Calculated properties

LaAc(BO3)2 [C2/c] was studied in DFT (r2SCAN), where its hole mass (along [101]) equals 1.5 m_e, its hole mass (along b) equals 2.1 m_e and its hole mass (at 15° from [10−1]) equals 9.5 m_e.

Within DFT (r2SCAN), ZnMg₂Sc [I4/mmm] is found to have a formation energy of -0.20 eV per atom.

Within DFT (r2SCAN), Ag₂RhMg₈ [Immm] is found to have a shear modulus of 30.3 GPa, a Young's modulus of 77.6 GPa, a Poisson ratio of 0.28, a density of 4.04 g/cm³, a hydrostatic bulk modulus of 58.3 GPa and a universal anisotropy index of 1.3.

B₈O [Cm] was studied in DFT (r2SCAN), where its shear modulus equals 200 GPa, its Young's modulus equals 458 GPa, its Poisson ratio equals 0.15, its density equals 2.57 g/cm³, its hydrostatic bulk modulus equals 216 GPa and its universal anisotropy index equals 0.12.